First-principles data

According to r2SCAN and r2SCAN+rVV10, MoW2Se2S4 in P-6m2, No. 187 has a maximum Pockels coefficient r_max of 0.42 pm/V, a (n³r)_max of 21.6 pm/V and a largest electro-optic n³r normalised to the permittivity along the field of 1.60 pm/V. At the r2SCAN and r2SCAN+rVV10 level, CdSrK2Sb2 in Pmc21, No. 26 shows a maximum Pockels coefficient r_max of 3.05 pm/V, a (n³r)_max of 60.0 pm/V and a largest electro-optic n³r normalised to the permittivity along the field of 4.23 pm/V.